Calculated properties

Formula & Symmetry & Case & Method & Result \\
\hline
Mg3Pt2Ga & Fd-3m & - & r²SCAN & elongation of the equilibrium crystal habit 1; flatness of the Wulff construction 1; proportion of the equilibrium particle surface occupied by the dominant facet type 40 %; weighted surface energy γ̄ (Wulff shape) 1.203 J m-2; E_f of a 5 nm nanoparticle -0.607 eV per atom; particle sphericity from the Wulff construction 0.96 \\
Cs2SnBr4I2 & I4/mmm & (101) surface, 12.8 Å film & PET-OMAD-S (machine-learned potential) & E_surf 0.04 J m-2 \\
Ni7Ir & Fm-3m & (110) slab, terminated by a half layer of Ni, with Ni3Ir beneath & r²SCAN & workfunction 4.59 eV \\
NiTeF6 & R-3 & - & r2SCAN+U & density of states effective mass for electrons 8.5 m_0; CB effective density of states at room temperature 6.2e+20 per cm³; CB1–CB2 separation within the CBM spin channel 0.05 eV; mh 3.7 m_0; mdh* 4.9 m_0; effective DOS Nv (T = 300 K) 2.7e+20 per cm³ \\
BaFe(BO3)2 & P-1 & - & r2SCAN+U & elastic constant C45 0.8 GPa; elastic constant C46 -19.0 GPa; elastic constant C56 -17.3 GPa \\
Sr2Zn5Ga3 & P4mm & - & r²SCAN & mass density 5.88 g cm⁻³; ΔE vs. competing phases 22 meV per atom; energy of cohesion 2.32 eV per atom; N(EF) 0.35 per eV per atom \\
IrGe2 & I4/mcm & - & r²SCAN & density of states within about 0.2 eV of the Fermi energy 0.325 states/eV per atom; energy relative to the Fm-3m phase 102.2 meV per atom \\
Gd4Si3S12 & P21/c & - & r²SCAN & closest Si–S contact distance 2.07 Å; closest Gd–S contact distance 2.73 Å \\